With PET-MAD-S 1.6 (machine-learned potential), we obtain for SrCaCu2 (Fm-3m) a bulk modulus of 36 GPa.